C10H24BrN2NaO5 [C2], holes by HSE06 + SOC (remark: The holes are so heavy that they may hop rather than move in bands, which the calculation assumes) => thermopower at 300 K for a doping level of 1e+18 cm⁻³ 768 μV K⁻¹, thermopower at 300 K for a doping level of 1e+19 cm⁻³ 569 μV K⁻¹, thermopower at 300 K for a doping level of 1e+20 cm⁻³ 370 μV K⁻¹, thermopower at 300 K for a doping level of 1e+21 cm⁻³ 166 μV K⁻¹
GaF₃ [Cmcm], conduction electrons by HSE06 + SOC => thermopower at 300 K for a doping level of 1e+18 cm⁻³ -405 μV K⁻¹, thermopower at 300 K for a doping level of 1e+19 cm⁻³ -214 μV K⁻¹, thermopower at 300 K for a doping level of 1e+20 cm⁻³ -69 μV K⁻¹
Cu₂SiSe₂S [Cmc2₁], conduction electrons by HSE06 + SOC => thermopower at 300 K for a doping level of 1e+18 cm⁻³ -527 μV K⁻¹, thermopower at 300 K for a doping level of 1e+19 cm⁻³ -332 μV K⁻¹, thermopower at 300 K for a doping level of 1e+20 cm⁻³ -158 μV K⁻¹, thermopower at 300 K for a doping level of 1e+21 cm⁻³ -48 μV K⁻¹
ScInO₃ [R3̄], holes in the valence band by HSE06 + SOC => thermopower at 300 K for a doping level of 1e+19 cm⁻³ 579 μV K⁻¹, thermopower at 300 K for a doping level of 1e+20 cm⁻³ 382 μV K⁻¹, thermopower at 300 K for a doping level of 1e+21 cm⁻³ 195 μV K⁻¹
K₄BeP₂ [R3̄m], conduction electrons by r²SCAN + SOC => thermopower at 300 K for a doping level of 1e+18 cm⁻³ -352 μV K⁻¹, thermopower at 300 K for a doping level of 1e+19 cm⁻³ -167 μV K⁻¹, thermopower at 300 K for a doping level of 1e+20 cm⁻³ -47 μV K⁻¹
thoreaulite (SnTa₂O₆), conduction electrons by r²SCAN + SOC => thermopower at 300 K for a doping level of 1e+18 cm⁻³ -717 μV K⁻¹, thermopower at 300 K for a doping level of 1e+19 cm⁻³ -519 μV K⁻¹, thermopower at 300 K for a doping level of 1e+20 cm⁻³ -320 μV K⁻¹, thermopower at 300 K for a doping level of 1e+21 cm⁻³ -121 μV K⁻¹
BaTi₂O₅ [C2/m], conduction electrons by r²SCAN + SOC => thermopower at 300 K for a doping level of 1e+18 cm⁻³ -502 μV K⁻¹, thermopower at 300 K for a doping level of 1e+19 cm⁻³ -306 μV K⁻¹, thermopower at 300 K for a doping level of 1e+20 cm⁻³ -132 μV K⁻¹, thermopower at 300 K for a doping level of 1e+21 cm⁻³ -36 μV K⁻¹
SrSc₂S₄ [Pnma], holes in the valence band by HSE06 + SOC => thermopower at 300 K for a doping level of 1e+18 cm⁻³ 490 μV K⁻¹, thermopower at 300 K for a doping level of 1e+19 cm⁻³ 294 μV K⁻¹, thermopower at 300 K for a doping level of 1e+20 cm⁻³ 118 μV K⁻¹, thermopower at 300 K for a doping level of 1e+21 cm⁻³ 45 μV K⁻¹
BaZn(BO₃)F [P6̄], holes in the valence band by r²SCAN + SOC => thermopower at 300 K for a doping level of 1e+18 cm⁻³ 683 μV K⁻¹, thermopower at 300 K for a doping level of 1e+19 cm⁻³ 486 μV K⁻¹, thermopower at 300 K for a doping level of 1e+20 cm⁻³ 296 μV K⁻¹, thermopower at 300 K for a doping level of 1e+21 cm⁻³ 147 μV K⁻¹
Cu₂InAlSe₂S₂ [C2], holes in the valence band by r²SCAN + SOC (remark: The undoped crystal's own electrons and holes change the coefficient by 10 μV/K or more up to 10¹⁸ per cm³ at 900 K, and the second set's often at heavier doping and lower temperature too. Those values hang on the gap, and on giving electrons and holes the same relaxation time. r2SCAN usually makes a gap too narrow. HSE06 gives these bands a gap of 1.71 eV) => thermopower at 300 K for a doping level of 1e+18 cm⁻³ 635 μV K⁻¹, thermopower at 300 K for a doping level of 1e+19 cm⁻³ 438 μV K⁻¹, thermopower at 300 K for a doping level of 1e+20 cm⁻³ 248 μV K⁻¹, thermopower at 300 K for a doping level of 1e+21 cm⁻³ 101 μV K⁻¹
Sc₂Se₃ [Fddd], holes in the valence band by HSE06 + SOC => thermopower at 300 K for a doping level of 1e+18 cm⁻³ 443 μV K⁻¹, thermopower at 300 K for a doping level of 1e+19 cm⁻³ 250 μV K⁻¹, thermopower at 300 K for a doping level of 1e+20 cm⁻³ 90 μV K⁻¹
Mg₆SiO₈ [Fm3̄m], holes in the valence band by r²SCAN + SOC => thermopower at 300 K for a doping level of 1e+18 cm⁻³ 808 μV K⁻¹, thermopower at 300 K for a doping level of 1e+19 cm⁻³ 609 μV K⁻¹, thermopower at 300 K for a doping level of 1e+20 cm⁻³ 411 μV K⁻¹, thermopower at 300 K for a doping level of 1e+21 cm⁻³ 216 μV K⁻¹
Cu2SiS3 [Imm2], electrons by r²SCAN + SOC (remark: The undoped crystal's own electrons and holes change the coefficient by 10 μV/K or more up to 10¹⁹ per cm³ at 600 K and up to 10²⁰ at 900 K, and the second set's often at heavier doping and lower temperature too. Those values hang on the gap, and on giving electrons and holes the same relaxation time. r2SCAN usually makes a gap too narrow. HSE06 gives these bands a gap of 1.14 eV) => thermopower at 300 K for a doping level of 1e+18 cm⁻³ -505 μV K⁻¹, thermopower at 300 K for a doping level of 1e+19 cm⁻³ -309 μV K⁻¹, thermopower at 300 K for a doping level of 1e+20 cm⁻³ -128 μV K⁻¹, thermopower at 300 K for a doping level of 1e+21 cm⁻³ -44 μV K⁻¹
Zn₂GeSiN₄ [I4̄2m], holes in the valence band by r²SCAN + SOC => thermopower at 300 K for a doping level of 1e+18 cm⁻³ 654 μV K⁻¹, thermopower at 300 K for a doping level of 1e+19 cm⁻³ 456 μV K⁻¹, thermopower at 300 K for a doping level of 1e+20 cm⁻³ 261 μV K⁻¹, thermopower at 300 K for a doping level of 1e+21 cm⁻³ 106 μV K⁻¹
PdSe₂O₅ [C2/c], conduction electrons by HSE06 + SOC => thermopower at 300 K for a doping level of 1e+18 cm⁻³ -653 μV K⁻¹, thermopower at 300 K for a doping level of 1e+19 cm⁻³ -454 μV K⁻¹, thermopower at 300 K for a doping level of 1e+20 cm⁻³ -256 μV K⁻¹, thermopower at 300 K for a doping level of 1e+21 cm⁻³ -72 μV K⁻¹
barite-type SrSO₄, conduction electrons by r²SCAN + SOC => thermopower at 300 K for a doping level of 1e+18 cm⁻³ -402 μV K⁻¹, thermopower at 300 K for a doping level of 1e+19 cm⁻³ -211 μV K⁻¹, thermopower at 300 K for a doping level of 1e+20 cm⁻³ -67 μV K⁻¹
BaSr₃Ti₄O₁₂ [I4mm], holes in the valence band by HSE06 + SOC => thermopower at 300 K for a doping level of 1e+18 cm⁻³ 623 μV K⁻¹, thermopower at 300 K for a doping level of 1e+19 cm⁻³ 426 μV K⁻¹, thermopower at 300 K for a doping level of 1e+20 cm⁻³ 239 μV K⁻¹, thermopower at 300 K for a doping level of 1e+21 cm⁻³ 108 μV K⁻¹
KYP₂O₇ [Cmcm], conduction electrons by r²SCAN + SOC => thermopower at 300 K for a doping level of 1e+18 cm⁻³ -409 μV K⁻¹, thermopower at 300 K for a doping level of 1e+19 cm⁻³ -217 μV K⁻¹, thermopower at 300 K for a doping level of 1e+20 cm⁻³ -72 μV K⁻¹
Nb₂Se₉ [P1̄], conduction electrons by r²SCAN + SOC (remark: The undoped crystal's own electrons and holes change the coefficient by 10 μV/K or more up to 10¹⁹ per cm³ at 900 K, and the second set's often at heavier doping and lower temperature too. Those values hang on the gap, and on giving electrons and holes the same relaxation time. r2SCAN usually makes a gap too narrow. HSE06 gives these bands a gap of 1.48 eV) => thermopower at 300 K for a doping level of 1e+18 cm⁻³ -622 μV K⁻¹, thermopower at 300 K for a doping level of 1e+19 cm⁻³ -424 μV K⁻¹, thermopower at 300 K for a doping level of 1e+20 cm⁻³ -233 μV K⁻¹, thermopower at 300 K for a doping level of 1e+21 cm⁻³ -74 μV K⁻¹
Zr₂TlC [P6₃/mmc], holes in the valence band by r²SCAN + SOC (remark: The undoped crystal's own electrons and holes change the coefficient by 10 μV/K or more up to 10²¹ per cm³ at 300 K, up to 10²¹ at 600 K and up to 10²¹ at 900 K, and the second set's often at heavier doping and lower temperature too. Those values hang on the overlap, and on giving electrons and holes the same relaxation time. r2SCAN can close a real gap. HSE06 gives these bands no gap) => thermopower at 300 K for a doping level of 1e+18 cm⁻³ 10 μV K⁻¹, thermopower at 300 K for a doping level of 1e+19 cm⁻³ 10 μV K⁻¹, thermopower at 300 K for a doping level of 1e+20 cm⁻³ 11 μV K⁻¹, thermopower at 300 K for a doping level of 1e+21 cm⁻³ 10 μV K⁻¹
Sr₃P₄ [Fdd2], holes in the valence band by r²SCAN + SOC (remark: The undoped crystal's own electrons and holes change the coefficient by 10 μV/K or more up to 10¹⁸ per cm³ at 900 K, and the second set's often at heavier doping and lower temperature too. Those values hang on the gap, and on giving electrons and holes the same relaxation time. r2SCAN usually makes a gap too narrow. HSE06 gives these bands a gap of 1.49 eV) => thermopower at 300 K for a doping level of 1e+18 cm⁻³ 687 μV K⁻¹, thermopower at 300 K for a doping level of 1e+19 cm⁻³ 489 μV K⁻¹, thermopower at 300 K for a doping level of 1e+20 cm⁻³ 293 μV K⁻¹, thermopower at 300 K for a doping level of 1e+21 cm⁻³ 104 μV K⁻¹
defect chalcopyrite HgGa₂Se₄, holes in the valence band by HSE06 + SOC => thermopower at 300 K for a doping level of 1e+18 cm⁻³ 412 μV K⁻¹, thermopower at 300 K for a doping level of 1e+19 cm⁻³ 235 μV K⁻¹, thermopower at 300 K for a doping level of 1e+20 cm⁻³ 129 μV K⁻¹, thermopower at 300 K for a doping level of 1e+21 cm⁻³ 61 μV K⁻¹
LiSO3F [C2/m], electrons by HSE06 + SOC => thermopower at 300 K for a doping level of 1e+18 cm⁻³ -434 μV K⁻¹, thermopower at 300 K for a doping level of 1e+19 cm⁻³ -241 μV K⁻¹, thermopower at 300 K for a doping level of 1e+20 cm⁻³ -84 μV K⁻¹
Sr₂CaIn₂As₄ [C2/m], conduction electrons by r²SCAN + SOC (remark: The undoped crystal's own electrons and holes change the coefficient by 10 μV/K or more up to 10¹⁸ per cm³ at 600 K and up to 10¹⁹ at 900 K, and the second set's often at heavier doping and lower temperature too. Those values hang on the gap, and on giving electrons and holes the same relaxation time. r2SCAN usually makes a gap too narrow. HSE06 gives these bands a gap of 0.73 eV) => thermopower at 300 K for a doping level of 1e+18 cm⁻³ -401 μV K⁻¹, thermopower at 300 K for a doping level of 1e+19 cm⁻³ -210 μV K⁻¹, thermopower at 300 K for a doping level of 1e+20 cm⁻³ -79 μV K⁻¹, thermopower at 300 K for a doping level of 1e+21 cm⁻³ -19 μV K⁻¹